First-principles data

At the r2SCAN level, Hf3ZrO8 (I-42m) shows a lattice thermal conductivity κa at 300 K from r2SCAN BTE calculations of 3.26 W m⁻¹ K⁻¹, a component of the lattice thermal conductivity tensor along b at 300 K (DFT-r2SCAN, BTE) of 3.26 W m⁻¹ K⁻¹, a r2SCAN BTE lattice thermal conductivity along c at 300 K of 2.92 W m⁻¹ K⁻¹, a phonon mean free path at 50% cumulative lattice thermal conductivity at 300 K (BTE, r2SCAN) of 1.3 nm, a κL (avg., isotopically pure, 300 K, r2SCAN-BTE) of 3.15 W m⁻¹ K⁻¹ and a four-phonon scattering rate of heat-carrying phonons normalized to their total rate at 300 K (Boltzmann equation, r2SCAN functional) of 16.1 %. According to r2SCAN, ScPt5 (P-62m) has an unscreened Drude plasma energy of 4.78 eV, a smallest principal value of unscreened ħω_p of 4.70 eV, a lowest-energy plasmon of 23.85 eV, a LSPR quality factor −ε′/ε″ (λ = 633 nm) of 0.54, a solar-weighted absorptance of an optically thick sample of 35 % and a fraction of daylight transmitted by a 10-nm-thick film of 25 %. According to r2SCAN, K3Ag2ZnF9 (C2/m) has a nearest-neighbour Zn–F distance of 1.99 Å, a nearest-neighbour Ag–F distance of 2.12 Å and a nearest-neighbour K–F distance of 2.85 Å. According to r2SCAN, Fe6ZnInN2 (R-3m) (remark: metallic, and in good metals electrons carry most of the heat) has a B/G ratio of 2.24, a speed of longitudinal sound waves of 5.72 km/s, a speed of sound (transverse waves) of 3.02 km/s, a Debye sound velocity vD of 3.38 km/s, a ΘD of 444 K and an amorphous limit of the lattice thermal conductivity of 1.3 W m⁻¹ K⁻¹. According to r2SCAN, Hf4Cd2O (C2/m) has a G-modulus of 61 GPa and an elastic modulus of 157 GPa. At the r²SCAN+U level, HfTaVO6 (P42nm) shows a G-modulus of 94.5 GPa, an elastic modulus of 249 GPa, a Poisson's ratio (μ) of 0.32, a ρ_calc of 8.06 g cm⁻³, a bulk modulus B of 227 GPa and a universal anisotropy factor AU of 1.6. At the r2SCAN level, TiV2Se4 (Fdd2) shows a hull distance of 21 meV/atom, a cohesion energy of 4.60 eV atom⁻¹ and a ρ_calc of 5.49 g cm⁻³. According to r2SCAN, K2Hg2(SO3)Cl4 (P21/m) has an electron m* at 6° relative to the c axis of 0.79 m0, a conduction-band effective mass along b of 1.0 m0 and an electron effective mass at 6° from the normal to the bc plane of 2.1 m0. According to r²SCAN+rVV10 with HSE06 band edges, Mg on In's site in ScInS3 (Cmc21) has a zero-phonon line for electron capture in charge state 0 of 2.43 eV, a relaxation energy for electron capture in charge state 0 of 0.49 eV, a mean phonon energy ħω for electron capture at q = 0 of 32 meV, a lower-bound estimate of the Huang–Rhys parameter S for electron trapping in charge state 0 of 15.6, a classical ΔEb for nonradiative electron capture at charge 0 of 1.91 eV and a luminescence peak if a centre of charge 0 captures an electron radiatively of 1.94 eV. According to r²SCAN+rVV10, Pb2ZnWO6 (Fm-3m) has a calculated band gap of 2.87 eV. According to r²SCAN+rVV10, a (111)-oriented surface of kieserite (MgSO4·H2O) has a surface ionization potential of 7.25 eV. According to r2SCAN, LiZrSe2 (P-3m1) (+1.5% uniaxial strain along [0001]) has a softest optical mode frequency at q = 0 (negative if unstable) of 141.6 cm-1. At the PBEsol level, KScRu2O6 (Imm2) (remark: doubtful; without LO-TO splitting) shows a top zone-centre optical mode of 761 cm-1. At the AM05 level, Cd2ZnS2Se (P3m1) shows a calculated band gap of 0.72 eV. According to r²SCAN+rVV10, Mg5Te4Se (I-4) has a ρ_calc of 3.72 g cm⁻³, a decomposition energy ΔEd (compound minus competing phases) of 12 meV/atom and a cohesion energy of 3.29 eV atom⁻¹. According to r2SCAN, cubic BaPuO3 has a maximum local spin moment of 4.136 Bohr magnetons. According to r²SCAN-L, beta-AgI (P63mc) has a formation energy per atom of -0.28 eV atom⁻¹. As measured, it has a formation enthalpy of -62 kJ/mol, or -0.321 eV/atom (hexagonal, 298 K). According to r2SCAN, Tm5In3 (P63/mcm) has a reflectivity for light of wavelength 450 nm of 44 %, a reflectivity for light of wavelength 550 nm of 59 %, a reflectivity for light of wavelength 633 nm of 55 % and a reflectivity for light of wavelength 650 nm of 55 %. According to r²SCAN+rVV10, Tl2InGaSe4 (I-4) has a calculated direct band gap with SOC of 1.90 eV. According to r²SCAN+rVV10 with HSE06 band edges, interstitial thulium (Tm_i) in CsTmS2 (R-3m) (in the growth regime where the defect forms most readily) has an E_form (EF at midgap) of 1.70 eV. At the HSE06 level, TiMo(PO4)3 (R3c) shows a calculated Eg^dir of 1.86 eV. At the r2SCAN level, beta1-K2ThF6 shows a refractive index n⊥ for polarisation normal to c of 1.491 and a refractive index for light polarized along the c axis of 1.527. When K2ThF6 (phase not stated) is measured, the refractive index is 1.463 (at 589 nm, least principal value). At the r2SCAN level, CuAlSeS (I212121) (remark: signs depend on the cell's orientation) shows a piezoelectric charge coefficient d14 of -1.8 pC/N, a piezoelectric charge coefficient d25 of -1.9 pC/N and a piezoelectric charge coefficient d36 of -1.7 pC/N. According to r2SCAN, Mg2Cu (Fddd) has an average QTAIM charge of Mg of 1.33 e and an average QTAIM charge of Cu of -2.67 e. According to r²SCAN+U, 8H-BaMnO3 has a hull distance of 0.0 meV/atom and a ρ_calc of 6.07 g cm⁻³. Experimentally, BaMnO3 (β, hexagonal, P63/mmc) has a density of 6.07 g/cm³ (pycnometry). According to r²SCAN+rVV10, Fr2OsCl6 (Fm-3m) has an electron effective mass m* of 11.00 m0. According to r2SCAN, Ge2NbO6 (P21/c) has a ρ_calc of 5.68 g cm⁻³, a decomposition energy ΔEd (compound minus competing phases) of 48 meV/atom and a cohesion energy of 5.61 eV atom⁻¹. At the HSE06 level, MnPd4Cu3Ni (Fmm2) (at 6 GPa) shows a calculated band gap of 0.00 eV. According to HSE06, interstitial sulfur (S_i) in KNdS2 (R-3m) (remark: 4f levels left out) has a (0/2+) level relative to the valence band maximum of 0.59 eV, a (0/2+) level's depth below the conduction band minimum of 2.54 eV, a (2-/0) level relative to the valence band maximum of 2.86 eV and a (2-/0) level's depth below the conduction band minimum of 0.27 eV. According to HSE06 + SOC, hole transport in RbSb2(PO4)(SO4)2 (P-1) has a Seebeck coefficient at 600 K and a carrier concentration of 1e+18 cm⁻³ of 750 uV/K, a Seebeck coefficient at 600 K and a carrier concentration of 1e+19 cm⁻³ of 551 uV/K, a Seebeck coefficient at 600 K and a carrier concentration of 1e+20 cm⁻³ of 352 uV/K and a Seebeck coefficient at 600 K and a carrier concentration of 1e+21 cm⁻³ of 151 uV/K. According to r2SCAN, Nb5Ir7 (Pmm2) has a mean ε2 over 800–2500 nm (interband only, no Drude term) of 58. At the r2SCAN level, Ca3CuAg (P21/m) shows a TCR at 300 K of 0.35 % per K, an electrical resistivity at 77 K of 4.4 micro-ohm cm, a lowest 8 nm nanowire resistivity among the three axes at 300 K of 31 micro-ohm cm, a current-weighted MFP at 300 K of 9.5 nm, a transport relaxation time τtr (Drude model, 300 K) of 18 fs and an electronic thermal conductivity LσT at 300 K (Wiedemann–Franz) of 34 W m⁻¹ K⁻¹.